First-principles data

Ir₂Th (space group Fd-3m, no. 227); r2SCAN; volume of the unit cell 452.2 Å³; number of formula units Z 8
chalcostibite CuSbS₂; rev-vdW-DF2; volume of the unit cell 333.9 Å³; number of atoms in the cell 16
Nb2VAu (space group P4/mmm); PBEsol; volume of the unit cell (4 atoms) 65.31 Å³
CdMg3S3Se (space group Amm2); r2SCAN; volume of the unit cell 385.7 Å³; number of formula units Z 2; volume per atom 24.11 Å³
Cd₂Ge₂N₃Cl₃ (space group R3, no. 146); PET-OMAD-S (machine-learned potential); volume of the unit cell (hexagonal axes) 495.7 Å³; number of formula units Z 3; volume per atom 16.52 Å³
Al2GaP3 (space group Cc); r2SCAN+D3(BJ); volume of the unit cell 487.7 Å³; number of formula units Z 4; volume per atom 20.32 Å³
ordered KLiSe₀.₂₅S₀.₂₅Te₀.₅ (space group I4mm, no. 107); BLYP+D3(BJ); volume of the unit cell 580.6 Å³; number of atoms in the cell 24
CeB6 (space group Pm-3m); PBEsol; volume of the unit cell 68.42 Å³; number of atoms in the cell 7
In₂CuAsS₂ (space group I-4m2, no. 119); PBEsol; volume of the unit cell (12 atoms) 277.3 Å³
AlI₃O₉ (space group P6₃, no. 173); r2SCAN; volume of the unit cell 369.7 Å³; number of formula units Z 2; volume per atom 14.22 Å³
Al₄HgP₄Te (space group R3m, no. 160); PBEsol; volume of the unit cell (hexagonal axes, Z = 3) 677.3 Å³
Cu₄PtPd₂ (space group P-1, no. 2); r2SCAN; volume of the unit cell 182.6 Å³; number of atoms in the cell 14